Simulation summary

## Ga<sub>5</sub>ZnTi<sub>4</sub> (P4/m, tetragonal), spin-orbit: if heavy
r2SCAN meta-GGA results
α²F-weighted log-average phonon energy from r2SCAN, including any correction for SOC: 21.1 meV
electron–phonon coupling constant times mean square phonon energy (r2SCAN, including any spin–orbit correction): 158 meV²

## rock-salt ScS (Fm-3m), spin-orbit: if heavy
r2SCAN meta-GGA results
α²F-weighted log-average phonon energy from r2SCAN, including any correction for SOC: 16.0 meV
intrinsic London penetration depth from r²SCAN, with any correction for spin-orbit coupling: 40 nm
coherence length ξ of the defect-free superconductor from r2SCAN, with any correction for spin-orbit interaction: 62 nm
relative spread of the superconducting gap over the Fermi surface (r2SCAN, with any SOC correction): 54 %
electron–phonon coupling constant times mean square phonon energy (r2SCAN, including any spin–orbit correction): 327 meV²